DFT results

crystal & symmetry & system & functional & remark & result \\
\hline
orthorhombic Ag₂NdTlS₃ & No. 62 & - & r²SCAN & 4f levels left out & E_above_hull 0.0 meV/atom; density 6.58 g/cc; spin-orbit-corrected formation energy per atom -1.002 eV atom⁻¹ \\
rhombohedral MgAg₃K₃Br₈ & No. 166 & - & r²SCAN+rVV10 & - & calculated band gap 3.0 eV \\
tetragonal WBaO₄ & - & Pb atom occupying a W lattice site, 25% Pb doping & DSH & doubtful & calculated widest band gap in the vicinity of the Fermi level 4.074 eV \\
orthorhombic Zr₄MgN₅ & No. 71 & under biaxial strain of +3% in the (001) plane & HSE06 & - & calculated band gap 0.0 eV \\
trigonal VNiTe & No. 164 & - & r²SCAN+rVV10 & - & PDOS(EF) of nickel 3d orbitals per eV per atom of Ni 0.73; PDOS(EF) of vanadium 3d orbitals per eV per atom of V 1.16; PDOS(EF) of tellurium 5s orbitals per eV per atom of Te 0.006; PDOS(EF) of tellurium 5p orbitals per eV per atom of Te 0.23 \\
RbTl2TiCl6 & P-1 & - & r²SCAN+U+rVV10 & - & calculated minimum direct energy gap 1.81 eV; calculated SOC-corrected band gap 1.63 eV \\
rhombohedral RuAgF₆ & No. 148 & - & r²SCAN & - & incompressibility 16 GPa \\
orthorhombic Ga₃CuLa₂ & No. 69 & - & r²SCAN & - & principal EFG component Vzz at the Cu site 8.92 ×10²¹ V/m²; (Vxx − Vyy)/Vzz at the Cu site 0.01; abs(CQ) for Cu 47.5 MHz; position of the highest-frequency peak in the copper NQR spectrum 23.7 MHz \\